First-principles data

Experimentally, LiSrH3 (Pm-3m) has a density of 2.877 g/cm³ (perovskite, X-ray powder diffraction). With r²SCAN, we obtain for inverse perovskite strontium lithium hydride a density of 2.96 g/cm³, an energy above competing phases of -23 meV/atom and a cohesive energy of 2.68 eV/atom.
With r²SCAN, we obtain for monoclinic FePTe (No. 14) a density of 7.159 g/cm³, a mean distance to the nearest neighbour of 2.329 Å, a lattice constant a of 6.048 Å, a lattice constant b of 5.938 Å, a lattice constant c of 6.032 Å and a β of the conventional cell of 113.3 °.
Calculations on monoclinic Sb3AsTe6 (No. 11) with r2SCAN+rVV10 yield a density of 5.96 g/cm³.
Calculations on tetragonal TaMoRh2 (No. 123) (3/3 superlattice) with r²SCAN yield a density of 13.28 g/cm³, a mean distance to the nearest neighbour of 2.753 Å, a lattice constant a of 2.790 Å, a lattice constant c of 23.27 Å, a mean distance from Ta to its 12 nearest neighbours of 2.790 Å and a mean distance from Mo to its 12 nearest neighbours of 2.759 Å.
With r²SCAN, we obtain for monoclinic WAlSe4 (No. 12) a density of 6.702 g/cm³, a mean distance to the nearest neighbour of 2.450 Å, a lattice constant a of 11.46 Å, a lattice constant b of 7.088 Å, a lattice constant c of 6.484 Å and a β of the conventional cell of 97.69 °.
With r²SCAN, we obtain for cubic V6GeAs (No. 200) a density of 7.15 g/cm³, an energy above competing phases of -4 meV/atom, a cohesive energy of 4.81 eV/atom and a states at Fermi level of 0.98 per eV per atom.
With HSE, we obtain for Pb2LaNbO6 (I4/m) a density of 8.062 g/cm³, a mean distance to the nearest neighbour of 2.152 Å, a lattice constant a of 5.945 Å, a lattice constant c of 8.652 Å and a mean distance from the Pb site to its 8 nearest neighbours of 2.805 Å.
With r2SCAN+rVV10, we obtain for amorphous Hf-Zr-Y-Si-O-N (cation ratio Hf:Zr:Y:Si = 54:20:15:11, N/(N+O) = 0.35) (remark: a learned potential made the glass) a density of 7.59 g/cm³.